Ba2La4CuPtO10 [Cmmm] by r2SCAN meta-GGA → formation energy from the elements -2.89 eV per atom